Computed values

r²SCAN gives rhombohedral TaNaN2 (space group No. 166) a ρ_calc of 8.11 g/cm3.